CsKSiF2Br2Cl2 [F222, orthorhombic] by HSE06 -> formation energy -2.1 eV per atom
MgHfRuCu [F-43m, cubic] by PBEsol -> θ_D^el 281.7 K
Y4PtAsSe2 [P2/m, monoclinic] by r²SCAN -> CIE 1976 lightness 58, redness (a*) -7, b* (CIELAB color) -9, C* value in CIELAB color space 11
SrPt3Cu2 [P6/mmm, hexagonal] by PBEsol -> formation energy -0.5 eV per atom
AgAuIn2S4 [I-42m, tetragonal] by r2SCAN+rVV10 -> formation energy -0.4 eV per atom
TiPdCoGa [F-43m, cubic] by HSE06 (remark: doubtful: the cell is unstable against strain in DFT) -> bulk modulus K 163 GPa
B2 FeRh [Pm-3m, cubic] by r²SCAN -> mean Bader basin volume V_Bader of Fe 10.3 Å3, mean Bader basin volume V_Bader of Rh 16.5 Å3
CrGeSe3 [R-3, rhombohedral] by r2SCAN+rVV10 and HSE06 -> ion-clamped dielectric constant 8.86, lattice contribution to the static dielectric constant 1.90, index of refraction 2.98, Δn 0.798, electronic zero-frequency reflectivity R(0) 0.247, electronic polarizability 19.4 Å³ per formula unit